Computed values

## Hg2BrF (#8)
r2SCAN+rVV10 results
volume of the unit cell (8 atoms): 207.9 Å³
volume per atom: 25.99 Å³

## LaYLuAlO6 (R3)
GGA-PBEsol results
volume of the unit cell (hexagonal axes): 369.1 Å³
number of atoms in the cell: 30
volume per atom: 12.30 Å³

## rhombohedral Bi
GGA-PBEsol results
volume of the unit cell (hexagonal axes, 6 atoms): 206.5 Å³
volume per atom: 34.42 Å³

## In2ZnCu2S5 (#8)
r²SCAN results
volume of the unit cell (20 atoms): 417.4 Å³